With r2SCAN shifted to the HSE06 gap+SOC, we obtain for BiIn3S6 (space group #11) a refractive index n (λ → ∞) of 2.96, an electronic dielectric constant of 8.77, a refractive index n (λ = 589 nm) of 3.54, a long-wavelength refractive-index anisotropy of 0.168, a birefringence at a wavelength of 589 nm of 0.230 and an optical absorption edge at 1 μm⁻¹ (direct transitions only) of 2.07 eV.